## Mg3Al2Se6 (space group No. 146)
r2SCAN and r2SCAN+rVV10 results
static dielectric constant κ: 7.2

## Sr3Cr(BO3)3 (space group No. 148)
r2SCAN+U and HSE06 results
static dielectric constant κ: 9.6

## Ca2AuAs (space group No. 225)
r²SCAN results
static dielectric constant κ: 49.6

## MgLuNO (space group No. 123)
GGA-PBEsol results
remark: doubtful
static dielectric constant κ: 46.4

## KLiMgTe2 (space group No. 119)
GGA-PBEsol results
static dielectric constant κ: 11.6

## zinc-blende AlP (space group No. 216)
r2SCAN+D4 results
static dielectric constant κ: 9.4
measured: static permittivity = 9.8 (zincblende, 298 K)

## ScTaN2O (space group No. 26)
GGA-PBEsol results
static dielectric constant κ: 33.4

## La4Lu2O9 (space group No. 164)
GGA-PBEsol results
static dielectric constant κ: 24.1

## YFCl2 (space group C2/c)
GGA-PBEsol results
static dielectric constant κ: 10.5

## Li2CN2 (space group No. 139), -0.5% (001) biaxial strain
DFT-LDA results
static dielectric constant κ: 5.0

## HfNb3O6 (space group No. 148)
r²SCAN results
static dielectric constant κ: 13.1

## BaSnF4 (space group No. 38)
r²SCAN results
static dielectric constant κ: 9.5